## Y4TeSe3At4 [#8]
r2SCAN+D3(BJ) results
volume of the unit cell: 862.0 Å³
number of formula units Z: 2

## RhPd8 intermetallic [#139]
DFT (r2SCAN) results
volume of the unit cell: 267.2 Å³
number of atoms in the cell: 18

## Co2NiBi6O18 [P321]
PBE+U results
volume of the unit cell (Z = 1): 354.2 Å³

## Ge7Si [Cm]
DFT-LDA results
volume of the unit cell: 351.3 Å³
number of formula units Z: 2
volume per atom: 21.96 Å³

## RbPaH2Cl8 [P-1]
r2SCAN+rVV10 results
volume of the unit cell (Z = 1): 310.7 Å³
volume per atom: 25.89 Å³

## NiAg8 intermetallic [#139]
PET-OMat-S (machine-learned potential) results
volume of the unit cell (18 atoms): 305.8 Å³
volume per atom: 16.99 Å³

## SiSn [#221]
DFT (PBE) results
volume of the unit cell: 44.25 Å³
number of atoms in the cell: 2

## iron titanium oxide (Fe7Ti3O15) [#9]
r2SCAN+U results
volume of the unit cell: 1040 Å³
number of atoms in the cell: 100
volume per atom: 10.40 Å³

## YPd3Al2 intermetallic [#191]
BEEF-vdW results
volume of the unit cell (Z = 1): 108.0 Å³

## ScPtSi [Pnma]
DFT (r2SCAN) results
volume of the unit cell (12 atoms): 198.8 Å³

## NbZrCN [#123]
DFT (PBEsol) results
volume of the unit cell: 45.51 Å³
number of formula units Z: 1
volume per atom: 11.38 Å³

## CsAu3Ga2 intermetallic [#62]
DFT (r2SCAN) results
volume of the unit cell: 550.1 Å³
number of atoms in the cell: 24

## Bi4O5I2 [#4]
DFT (r2SCAN) results
volume of the unit cell: 974.6 Å³
number of formula units Z: 4

## BaPd2AsBi [#69]
PET-OMat-S (machine-learned potential) results
volume of the unit cell (40 atoms): 985.2 Å³

## palladium gold fluoride (Pd2AuF11) [#72]
r2SCAN+rVV10 results
volume of the unit cell: 866.3 Å³
number of atoms in the cell: 56

## Mg2AsH [P4/mmm]
PET-OMAD-S (machine-learned potential) results
volume of the unit cell: 64.11 Å³
number of formula units Z: 1